D03 AlFe₃ was studied in PET-OMat-S (machine-learned potential), where its cell volume V equals 187.9 Å³ and its number of atoms in the cell equals 16. Sn₄Ni₃Co₃TeS₃ (Cm, #8) was studied in DFT (PBE), where its cell volume V equals 473.3 Å³, its number of formula units Z equals 2 and its volume per atom equals 16.90 Å³. PbPdTi (F4̄3m, #216) was studied in DFT (PBEsol), where its cell volume V equals 241.6 Å³, its number of formula units Z equals 4 and its volume per atom equals 20.13 Å³. Pd3As2Se2 (P-3m1) was studied in r2SCAN meta-GGA, where its cell volume V equals 130.8 Å³ and its number of atoms in the cell equals 7. Within r2SCAN meta-GGA, InAl2P2Sb (Imm2) is found to have a cell volume V of 298.0 Å³ and a number of atoms in the cell of 12. Within r2SCAN meta-GGA, Sr₃NaSiS₃ (P1̄, #2) is found to have a cell volume V of 1753 Å³, a number of formula units Z of 8 and a volume per atom of 27.39 Å³. Within DFT-LDA, LiScPdNi (F-43m) is found to have a cell volume V (Z = 4) of 220.4 Å³. Within HSE12s, NbW2C (Cmcm) is found to have a cell volume V (Z = 4) of 211.2 Å³.